trigonal TaTe₆Zr₂ [No. 164]
functional: r2SCAN+rVV10
cell volume V (Z = 1): 265.6 Å³
volume per atom: 29.51 Å³

TaTi2C3 [P-3m1]
functional: AM05
unit cell volume: 61.52 Å³
number of atoms in the cell: 6

Sc4SbTeSeS [P2/m]
functional: LDA
unit cell volume: 164.9 Å³
number of formula units Z: 1
volume per atom: 20.62 Å³

orthorhombic Cr₆NiPd₂Rb₆Te₁₂ [No. 69]
functional: r2SCAN+rVV10
unit cell volume (Z = 4): 3402 Å³

orthorhombic Al₂Rh₂Y [No. 69]
functional: PET-MAD-S 1.6 (machine-learned potential)
volume of the conventional unit cell: 354.7 Å³
number of atoms in the cell: 20

orthorhombic AcC₂Ni [No. 38]
functional: r²SCAN
unit-cell volume (8 atoms): 120.2 Å³
volume per atom: 15.03 Å³

monoclinic B₃Pd₁₆ [No. 15]
functional: r²SCAN
volume of the conventional unit cell (76 atoms): 1056 Å³
volume per atom: 13.90 Å³

tetragonal Br₆NbV [No. 139]
functional: GGA-PBEsol
unit cell volume (Z = 2): 524.0 Å³

orthorhombic AlCaRh [No. 62]
functional: r²SCAN
unit-cell volume: 232.1 Å³
number of formula units Z: 4

trigonal FeNi₂ [No. 164]
functional: r²SCAN
unit cell volume (Z = 1): 32.85 Å³

trigonal CuO₂Zn [No. 156]
functional: revPBE
unit cell volume (Z = 1): 49.45 Å³

monoclinic HfO₅W [No. 6]
functional: GGA-PBEsol
cell volume V (7 atoms): 95.18 Å³
volume per atom: 13.60 Å³

tetragonal Au₄Pt [No. 87]
functional: GGA-PBEsol
volume of the conventional unit cell: 165.7 Å³
number of formula units Z: 2

rhombohedral Au₄ScYZn₂ [No. 166]
functional: r²SCAN
unit cell volume (hexagonal axes): 447.4 Å³
number of formula units Z: 3

monoclinic Ge₂S₃ [No. 12]
functional: r2SCAN+rVV10
unit cell volume: 518.4 Å³
number of atoms in the cell: 20

trigonal MnRu₂ [No. 164]
functional: MACE-MPA-0 (machine-learned potential)
remark: not the ground state
cell volume V: 41.21 Å³
number of formula units Z: 1
volume per atom: 13.74 Å³

rhombohedral LaAlO3 [R-3c]
functional: r2SCAN+D3(BJ)-ATM
unit cell volume (hexagonal axes): 324.9 Å³
number of formula units Z: 6
volume per atom: 10.83 Å³

trigonal ordered GaAs₀.₅Sb₀.₅ [No. 156]
functional: GGA-PBE
unit cell volume (4 atoms): 107.4 Å³
volume per atom: 26.84 Å³

rhombohedral Al₃InPSb₃ [No. 160]
functional: PET-OMat-S (machine-learned potential)
unit cell volume (hexagonal axes): 696.1 Å³
number of formula units Z: 3

trigonal Ba₁₅Be₄O₁₂Te₇ [No. 164]
functional: r²SCAN
cell volume: 1168 Å³
number of atoms in the cell: 38

orthorhombic CaMgSe₄Zn₂ [No. 38]
functional: GGA-PBEsol
unit cell volume: 439.1 Å³
number of formula units Z: 2

tetragonal CuC₈H₁₆S₄I [No. 79]
functional: r2SCAN+rVV10
unit-cell volume (Z = 2): 638.4 Å³

La3IrGa3Sn2 [P-62m]
functional: r²SCAN
volume of the conventional unit cell: 223.3 Å³
number of formula units Z: 1

cubic CuNi₂S₄ [No. 227]
functional: r²SCAN
cell volume (Z = 8): 869.7 Å³

rhombohedral BBr₂CsMgO₃Zn [No. 146]
functional: PBE0
unit-cell volume (hexagonal axes): 685.0 Å³
number of atoms in the cell: 27

ferroelectric LiNbO3 [R3c]
functional: PET-OMAD-S (machine-learned potential)
volume of the conventional unit cell (hexagonal axes, Z = 6): 315.6 Å³

monoclinic Hg₃S₂Se [No. 8]
functional: GGA-PBEsol
cell volume: 639.9 Å³
number of atoms in the cell: 24

rhombohedral CN₃Nb₃Ti [No. 160]
functional: GGA-PBEsol
cell volume (hexagonal axes): 249.0 Å³
number of atoms in the cell: 24
volume per atom: 10.38 Å³

trigonal BaCaPb₂Sn₂ [No. 164]
functional: r²SCAN
unit cell volume: 204.9 Å³
number of formula units Z: 1

CsCl-type AgMg
functional: LDA
unit cell volume: 33.76 Å³
number of atoms in the cell: 2

trigonal Pt₃SSe₅ [No. 156]
functional: r2SCAN+D3(BJ)
cell volume: 185.5 Å³
number of formula units Z: 1

cubic aluminum trichloride (AlCl₃) [No. 221]
functional: GGA-PBEsol
unit cell volume (Z = 1): 99.75 Å³